Calculated properties

[DFT-PBE] CsNi2S2 [I4/mmm]: unit-cell volume (10 atoms) = 208.4 Å³
[DFT (r2SCAN)] Nb7B2 [Pmma]: unit cell volume (72 atoms) = 1087 Å³, volume per atom = 15.10 Å³
[DFT (r2SCAN)] YLuAl2O6 [P-3m1]: conventional cell volume = 115.4 Å³, number of formula units Z = 1, volume per atom = 11.54 Å³
[r2SCAN+rVV10] La8SnBi3Te4 [R-3m]: volume of the conventional unit cell (hexagonal axes, 48 atoms) = 1683 Å³, volume per atom = 35.07 Å³
[DFT (r2SCAN)] NbW2Pt3 [P4/mmm]: unit-cell volume = 93.33 Å³, number of atoms in the cell = 6, volume per atom = 15.56 Å³
[DFT-PBEsol] Pt2Ni2CuRu3 [Fmmm]: unit cell volume = 412.6 Å³, number of atoms in the cell = 32, volume per atom = 12.89 Å³
[r2SCAN+rVV10] OsF2I2 [Cmmm]: cell volume V = 234.0 Å³, number of atoms in the cell = 10
[optB88-vdW] PtNiTe2 [R3m]: unit cell volume (hexagonal axes) = 265.3 Å³, number of atoms in the cell = 12, volume per atom = 22.10 Å³
[DFT-PBEsol] MoIr3Ni2 [C2/m]: cell volume = 158.0 Å³, number of formula units Z = 2
[r2SCAN+D3(BJ)+SOC] BiSeBr [P63mc]: unit-cell volume = 189.9 Å³, number of formula units Z = 2
[r2SCAN+rVV10] Sr2CaICl5 [Pca21]: unit cell volume (Z = 4) = 1041 Å³
[SevenNet-0 (machine-learned potential)] blue gold (AuIn2): cell volume V = 299.4 Å³, number of formula units Z = 4, volume per atom = 24.95 Å³
[r2SCAN+rVV10] BiIO6 [R-3]: cell volume (hexagonal axes, Z = 3) = 295.0 Å³
[PET-MAD-S 1.6 (machine-learned potential)] cotunnite (PbCl2): cell volume = 322.0 Å³, number of formula units Z = 4
[DFT (r2SCAN)] Cs2SnF6 [P-3m1]: volume of the unit cell (Z = 1) = 173.3 Å³
[DFT-PBEsol] Hf2Sn [I4/mcm]: unit cell volume (12 atoms) = 259.0 Å³
[r2SCAN+U] NaCa6O6(O2) [P4/nmm]: volume of the unit cell (30 atoms) = 402.3 Å³
[r2SCAN+rVV10] HfWN [P31m]: conventional cell volume = 120.2 Å³, number of atoms in the cell = 9
[DFT-PBEsol] Nd2NiO4 [I4/mmm]: cell volume V (Z = 2) = 174.0 Å³
[DFT (r2SCAN)] Mn4FeSi3 [P-31m]: volume of the unit cell (Z = 2) = 199.2 Å³, volume per atom = 12.45 Å³
[hybrid DFT (HSE06)] AlB31N32 [P-43m]: unit-cell volume (64 atoms) = 380.2 Å³, volume per atom = 5.940 Å³
[PET-OMat-S (machine-learned potential)] Al2MoO6 [P-31m]: unit cell volume = 85.93 Å³, number of formula units Z = 1, volume per atom = 9.547 Å³
[DFT-PBEsol] SnCu [Cmcm]: cell volume (8 atoms) = 142.5 Å³, volume per atom = 17.82 Å³
[SevenNet-l3i5 (machine-learned potential)] W2MoSiC4 [P3m1]: unit cell volume = 97.14 Å³, number of formula units Z = 1, volume per atom = 12.14 Å³